Computed values

Task: estimate the HSE12s result for SrCaBiI [R3m, #160].
Answer: cell volume (hexagonal axes, 12 atoms) 466.6 Å³

Task: estimate the SevenNet-0+D3(BJ) (machine-learned potential) result for Cd5OTe4 [I-4m2] (remark: doubtful: it relaxed to a cell whose proportions differ from the given one's by over 8%).
Answer: cell volume (20 atoms) 601.9 Å³ and volume per atom 30.10 Å³